First-principles data

Task: estimate the HSE06 result for double perovskite Ba2MnMoO6 in Fm-3m.
Answer: phonon MFP at 50% of cumulative κ_L at 300 K from the HSE06 Boltzmann transport equation 7.4 nm and 4ph share of the total scattering rate of heat-carrying phonons at 300 K (HSE06 phonon BTE) 15.0 %